Calculated properties

## K2PdNiH6 in P-3m1
OFR2 results
conventional cell volume: 131.8 Å³
number of atoms in the cell: 10

## NaGaSTe in Cc
r²SCAN results
conventional cell volume: 442.9 Å³
number of formula units Z: 4

## Sr2CuCrF9 in P2_1
PBE+U results
conventional cell volume (26 atoms): 371.0 Å³

## Mn4RhSiB2 in I4/mcm
r²SCAN results
conventional cell volume: 358.4 Å³
number of atoms in the cell: 32
volume per atom: 11.20 Å³

## Cd4HgS2Se3 in R3m
Stillinger-Weber (force field) results
conventional cell volume (hexagonal axes): 798.1 Å³
number of formula units Z: 3

## Au3SbSeTe3 in R3m
PBEsol results
conventional cell volume (hexagonal axes): 605.4 Å³
number of formula units Z: 3
volume per atom: 25.23 Å³

## K2V3O8 in P4bm
r²SCAN+U results
conventional cell volume: 415.7 Å³
number of formula units Z: 2

## UFe2Si2 in I4/mmm
TM results
remark: doubtful
conventional cell volume (10 atoms): 141.3 Å³

## C10H6B2F4N4 in C2/m
r²SCAN+D3(BJ) results
conventional cell volume (Z = 2): 535.6 Å³
volume per atom: 10.30 Å³

## In3GaAs4 in R3m
rev-vdW-DF2 results
conventional cell volume (hexagonal axes, 24 atoms): 678.3 Å³

## Ge2SSe in Pmc2_1
rev-vdW-DF2 results
conventional cell volume: 177.9 Å³
number of formula units Z: 2

## Ba2SrWO6 in C2/m
SG4 results
conventional cell volume: 312.3 Å³
number of formula units Z: 2

## La2GeI2 in R-3m
HSE06+D3 results
conventional cell volume (hexagonal axes): 571.7 Å³
number of formula units Z: 3

## SrN3Br in P21/m
PBEsol results
conventional cell volume: 176.7 Å³
number of formula units Z: 2
volume per atom: 17.67 Å³

## FeNb2O6 in C2/m
PBEsol results
conventional cell volume (Z = 2): 218.0 Å³
volume per atom: 12.11 Å³

## LiMnCoGe in F-43m
PBE results
conventional cell volume: 190.1 Å³
number of atoms in the cell: 16